Within DFT-LDA, CdMgO₂ (space group R-3m) is found to have an energy of formation of -1.97 eV/atom.
Within r2SCAN meta-GGA, D022 NbPd3 (space group I4/mmm) is found to have an energy of formation of -0.44 eV/atom.